crystal, space group, theory, remark, result
Co3MnO4, Pmn21, r2SCAN+U, -, total magnetic moment per formula unit 4.0 μB
Ni2GeSi, P21/c, r2SCAN, -, net moment per formula unit 0.00 μB
CoRuAs, F-43m, PBEsol, doubtful, magnetic moment per formula unit 0.38 μB
"tetragonal spinel manganese(II,III) oxide", -, HSE06, not the ground state, net magnetic moment 13.00 μB per formula unit
Rb2LiPuBr6, P2_1/c, r2SCAN+rVV10, -, total spin moment per formula unit 5.0 μB
6H hexagonal perovskite Ba3Cr2MoO9, -, r2SCAN+U, -, magnetic moment per formula unit 0.00 μB
KInUCl6, P-31c, r2SCAN+U, -, magnetic moment per formula unit 2.00 μB
Rb4Co2O5, C2/c, PBE+U, -, magnetic moment 0.00 μB/formula unit
Ru5Co3, P3m1, r2SCAN, another spin order may be lower, net magnetic moment 5.23 μB per formula unit
Hf2TaCo, P4/mmm, r2SCAN, -, net magnetic moment 0.9 μB per formula unit
calcium metavanadate, C2/m, r2SCAN, -, net magnetic moment per f.u. 0.00 μB
ScV6GaGe5, P-6m2, PBE, -, magnetic moment 0.00 μB per formula unit